Computed values

Crystal, Symmetry, Functional, Result
Sr₃Pd₃Zn₂, Cmcm, r2SCAN, unit-cell volume (32 atoms) 758.1 Å³
SrPb₃, Pm3̄m, PBEsol, unit cell volume 120.7 Å³; number of atoms in the cell 4
Sc₂Hf₂GaC₃, R3̄m, r2SCAN, "volume of the conventional unit cell (hexagonal axes, Z = 3) 354.0 Å³"
Mo6IrCu, Pm-3, MACE-MPA-0 (machine-learned potential), volume of the conventional unit cell 121.7 Å³; number of formula units Z 1
beta-Sn, I4₁/amd, r2SCAN, cell volume V (4 atoms) 110.3 Å³
CuCNSe, R3m, HSE06, volume of the unit cell (hexagonal axes) 246.1 Å³; number of formula units Z 3
In₂F₃, C2/m, AM05, volume of the conventional unit cell 378.8 Å³; number of atoms in the cell 20; volume per atom 18.94 Å³
KAgIn₂Se₄, I4̄, SevenNet-l3i5 (machine-learned potential), conventional cell volume (16 atoms) 521.3 Å³; volume per atom 32.58 Å³